CsDyMo2O8 [P2/c, No. 13] by r²SCAN → electron density of states mass 3.6 m_e, effective density of conduction states at 300 K 1.7e+20 per cm³, distance to the next conduction band 0.06 eV, hole mass 3.9 m_e, hole density of states mass 5.7 m_e, effective density of valence states at 300 K 3.4e+20 per cm³
rhombohedral Tl$_3$(B$_{12}$H$_{12}$)Cl [R$\bar{3}$m] by r²SCAN → electron density of states mass 2.0 m_e, effective density of conduction states at 300 K 6.9e+19 per cm³, distance to the next conduction band 0.26 eV, hole mass 2.0 m_e, hole density of states mass 6.3 m_e, effective density of valence states at 300 K 4e+20 per cm³
C3H9AlO9 [R-3] by r2SCAN+rVV10 → electron density of states mass 5.0 m_e, effective density of conduction states at 300 K 2.8e+20 per cm³, distance to the next conduction band 0.08 eV, hole mass 12 m_e, hole density of states mass 15 m_e, effective density of valence states at 300 K 1.5e+21 per cm³
cubic Cs$_4$Pa$_3$NpS$_{12}$ [Im$\bar{3}$m] by r2SCAN+rVV10 → electron density of states mass 4.0 m_e, effective density of conduction states at 300 K 2e+20 per cm³, distance to the next conduction band of its spin 0.00 eV, hole mass 1.1 m_e, hole density of states mass 2.8 m_e, effective density of valence states at 300 K 1.2e+20 per cm³
triclinic C$_{22}$H$_{22}$Ag$_2$N$_8$O$_6$S$_2$ [P$\bar{1}$] by r2SCAN+rVV10 → electron density of states mass 8.3 m_e, effective density of conduction states at 300 K 6e+20 per cm³, distance to the next conduction band 0.80 eV, hole mass 14 m_e, hole density of states mass 12 m_e, effective density of valence states at 300 K 1.1e+21 per cm³
triclinic C$_{11}$H$_{18}$Cl$_2$N$_4$OPdS [P$\bar{1}$] by r2SCAN+rVV10 → electron density of states mass 4.7 m_e, effective density of conduction states at 300 K 2.6e+20 per cm³, distance to the next conduction band 0.02 eV, hole density of states mass 17 m_e, effective density of valence states at 300 K 1.7e+21 per cm³, distance to the next valence band 0.00 eV
orthorhombic Ag$_2$V$_2$O$_7$ [Fdd2] by r²SCAN → electron density of states mass 14 m_e, effective density of conduction states at 300 K 1.4e+21 per cm³, distance to the next conduction band of its spin 0.00 eV, hole mass 8.8 m_e, hole density of states mass 11 m_e, effective density of valence states at 300 K 8.9e+20 per cm³
rhombohedral Ba$_2$Co$_9$O$_{14}$ [R$\bar{3}$] by r2SCAN+U → electron density of states mass 2.9 m_e, effective density of conduction states at 300 K 1.2e+20 per cm³, distance to the next conduction band of its spin 0.05 eV, distance to the conduction bottom of the other spin 0.12 eV, hole mass 5.8 m_e, hole density of states mass 9.5 m_e
triclinic K$_2$CdFeCl$_6$ [P$\bar{1}$] by r2SCAN+U+rVV10 → electron density of states mass 1.2 m_e, effective density of conduction states at 300 K 3.3e+19 per cm³, distance to the next conduction band of its spin 0.12 eV, hole mass 6.6 m_e, hole density of states mass 6.5 m_e, effective density of valence states at 300 K 4.1e+20 per cm³
monoclinic Cs$_3$Ba(PO$_4$)$_2$ [C2/m] by r²SCAN → electron density of states mass 1.6 m_e, effective density of conduction states at 300 K 5.2e+19 per cm³, hole mass 6.6 m_e, hole density of states mass 7.6 m_e, effective density of valence states at 300 K 5.3e+20 per cm³, distance to the next valence band of its spin 0.08 eV
TlRuH2F8 [C2/m] by r2SCAN+rVV10 → electron density of states mass 16 m_e, effective density of conduction states at 300 K 1.7e+21 per cm³, distance to the next conduction band of its spin 0.01 eV, hole mass 2.6 m_e, hole density of states mass 7.9 m_e, effective density of valence states at 300 K 5.6e+20 per cm³
Ba4H4ICl3 [P4mm] by r2SCAN+rVV10 → electron density of states mass 0.75 m_e, effective density of conduction states at 300 K 1.6e+19 per cm³, distance to the next conduction band 0.51 eV, hole mass 2.1 m_e, hole density of states mass 2.9 m_e, effective density of valence states at 300 K 1.3e+20 per cm³
monoclinic Mn$_2$Ti$_3$O$_8$ [C2/m] by r2SCAN+U → electron density of states mass 3.8 m_e, effective density of conduction states at 300 K 1.9e+20 per cm³, distance to the next conduction band of its spin 0.00 eV, hole mass 4.7 m_e, hole density of states mass 4.9 m_e, effective density of valence states at 300 K 2.7e+20 per cm³
tetragonal PmCuOS [P4/nmm] by r²SCAN → electron density of states mass 0.39 m_e, effective density of conduction states at 300 K 6.1e+18 per cm³, distance to the next conduction band 0.29 eV, hole mass 1.3 m_e, hole density of states mass 2.8 m_e, effective density of valence states at 300 K 1.1e+20 per cm³